Calculated properties

Nb2CuTl3Se12 [P2_1/c]
functional: GGA-PBEsol
cell volume (Z = 4): 1854 Å³